Calculated properties

formula	space group	functional	E_hull [meV per atom]	crystal binding energy relative to isolated atoms [eV per atom]	total density of states (TDOS) at E_F [per eV per atom]	bare Sommerfeld coefficient [mJ/(mol K²)]	mass per unit volume [g/cc]
AgAl₆	R3̄m	r²SCAN	8	3.49	0.31	5.18	3.97
EuFe2B6	Immm	r²SCAN	56	5.79	0.25	5.40	6.68